We ran r2SCAN on Pd5Te2 [C2/m] and found that its unit cell volume (28 atoms) is 490.3 Å³. When RbLiHgF6 [P312] is calculated with r2SCAN, the volume of the conventional unit cell is 156.4 Å³, the number of formula units Z is 1 and the volume per atom is 17.38 Å³. When wolframite-type MgWO4 [P2/c] is calculated with HSE06, the unit cell volume (12 atoms) is 131.2 Å³. When Te2Se [R3m] is calculated with PET-MAD-S 1.6+D3(BJ) (machine-learned potential), the unit-cell volume (hexagonal axes, 9 atoms) is 275.6 Å³ and the volume per atom is 30.62 Å³. We ran PBE+D3(BJ) on AlB5As6 [P-62m] and found that its unit cell volume is 223.8 Å³ and its number of atoms in the cell is 12. When InSb [C2/m] is calculated with PBEsol+D3, the unit cell volume is 101.4 Å³, the number of atoms in the cell is 4 and the volume per atom is 25.34 Å³. When Sr2In3Ge [Cm] is calculated with r2SCAN, the volume of the conventional unit cell is 343.0 Å³ and the number of atoms in the cell is 12. We ran r2SCAN+SOC on V6PtNi [Pm-3] and found that its unit-cell volume is 104.8 Å³, its number of formula units Z is 1 and its volume per atom is 13.09 Å³. When Cs2Cd2S3 [C2/m] is calculated with HSE06, the conventional cell volume (Z = 2) is 450.8 Å³. We ran PBEsol on Li4OS [P-43m] and found that its unit cell volume is 101.8 Å³ and its number of atoms in the cell is 6. We ran HSE06 on TaTiSi [P4/mbm] and found that its unit cell volume is 187.3 Å³, its number of atoms in the cell is 12 and its volume per atom is 15.61 Å³. When SrZn2Ge2O7 [Pmn21] is calculated with r2SCAN, the unit-cell volume is 338.9 Å³, the number of atoms in the cell is 24 and the volume per atom is 14.12 Å³.